Simulation summary

## InSiTe3 [C2/m]
r²SCAN + spin-orbit coupling results
remark: The undoped crystal's own electrons and holes change the coefficient by 10 μV/K or more up to 10¹⁸ per cm³ at 600 K and up to 10¹⁹ at 900 K, and the second set's often at heavier doping and lower temperature too. Those values, of which some even have their sign reversed, hang on the gap, and on giving electrons and holes the same relaxation time. r2SCAN usually makes a gap too narrow. HSE06 gives these bands a gap of 0.91 eV
intrinsic thermopower along the most conductive direction at 600 K: -38 μV/K
intrinsic thermopower along the most conductive direction at 900 K: -109 μV/K
undoped Seebeck coefficient along the second-best conducting direction at 600 K: 224 μV/K
undoped Seebeck coefficient along the second-best conducting direction at 900 K: 62 μV/K
zero-doping Seebeck coefficient at 600 K in the third most conductive principal direction: -392 μV/K
zero-doping Seebeck coefficient at 900 K in the third most conductive principal direction: -276 μV/K